First-principles data

Al₉Bi₂Sb₉ (R3m); DFT (r2SCAN); magnetic moment per formula unit 0.00 μB
Mn2Pd3Cu2 (C2/m); DFT (r2SCAN); net magnetic moment 0.00 μB/formula unit
RuCoNi₂Al₄ (Amm2); DFT (r2SCAN) (remark: another spin order may be lower); total spin moment 0.98 μB per formula unit
MgAl₂ (Fd3̄m); DFT (r2SCAN); total spin moment per formula unit 0.00 μB
CsMnBr₃ (P6₃/mmc); BLYP (remark: in its own antiferromagnetic order); magnetic moment 0.00 μB/formula unit
Ti3MoN5 (Amm2); DFT (r2SCAN); net moment 0.00 μB/formula unit
MnFeTe₂ (P3̄m1); DFT (PBE) (remark: another spin order may be lower); magnetic moment 4.98 μB/formula unit
trirutile CoTa₂O₆; r²SCAN+U; net magnetic moment 0.00 μB per formula unit
Fe19Si12O48 (P-1); r²SCAN+U; total magnetic moment per formula unit 2.00 μB
B27 FeB; DFT (PBE); total spin moment 1.13 μB per formula unit
Mn₂Pd₇Au₃ (Fmmm); DFT (r2SCAN); magnetic moment per formula unit 0.00 μB
LaTi(BO₃)₂ (P1̄); DFT (r2SCAN); total magnetic moment 1.0 μB/formula unit
TlSr₂CaCu₂O₇ (P4/mmm); r²SCAN+rVV10; magnetic moment 0.00 μB per formula unit
Hg₃₂Be₆GeTcSe₄₀ (P4̄); r²SCAN+rVV10; magnetic moment per formula unit 0.00 μB
Mg₅Cd₇Sn₁₂As₂₄ (C2); r²SCANh; total moment μ_tot 0.00 μB per formula unit
Li2UN2 (P-3m1); SCAN+rVV10 (remark: other calculations of this phase find no net moment); total magnetic moment 2.0 μB/formula unit